We ran MACE-MPA-0 (machine-learned potential) on trigonal WTiC2 (space group P31m) and found that its conventional cell volume is 136.8 Å³ and its number of formula units Z is 3.
We ran r2SCAN on KHf2Ta6C4Se8 (space group P-3m1) and found that its conventional cell volume is 449.4 Å³ and its number of atoms in the cell is 21.
When hexagonal SnGa (space group P63mc) is calculated with PBEsol, the conventional cell volume is 110.7 Å³, the number of formula units Z is 2 and the volume per atom is 27.68 Å³.
We ran r²SCAN-L on rhombohedral Sc3As2 (space group R-3m) and found that its conventional cell volume (hexagonal axes) is 670.7 Å³, its number of atoms in the cell is 30 and its volume per atom is 22.36 Å³.
We ran SevenNet-l3i5 (machine-learned potential) on cubic Ba2ZrSnO6 (space group Fm-3m) and found that its conventional cell volume is 600.1 Å³ and its number of atoms in the cell is 40.
When cubic K3SeF (space group Pm-3m) is calculated with r2SCAN, the conventional cell volume is 132.3 Å³, the number of atoms in the cell is 5 and the volume per atom is 26.46 Å³.
We ran r²SCAN+rVV10 on trigonal Mg3W4Se4S4Cl6 (space group P-3) and found that its conventional cell volume is 887.5 Å³ and its number of atoms in the cell is 42.
When hexagonal Ru2Ni (space group P-62m) is calculated with PET-OMat-S (machine-learned potential), the conventional cell volume is 77.31 Å³ and the number of formula units Z is 2.
When monoclinic SnSO5 (space group C2/c) is calculated with MACE-MPA-0 (machine-learned potential), the conventional cell volume is 389.3 Å³ and the number of formula units Z is 4.
When GaAlN2 (space group R3m) is calculated with PBEsol, the conventional cell volume (hexagonal axes) is 131.2 Å³ and the number of formula units Z is 3.
When monoclinic LiBeB3N4 (space group Pm) is calculated with r²SCANh, the conventional cell volume is 88.02 Å³, the number of atoms in the cell is 9 and the volume per atom is 9.780 Å³.
We ran r2SCAN on monoclinic CsZr2XeS4 (space group P2/m) and found that its conventional cell volume (Z = 1) is 215.4 Å³ and its volume per atom is 26.92 Å³.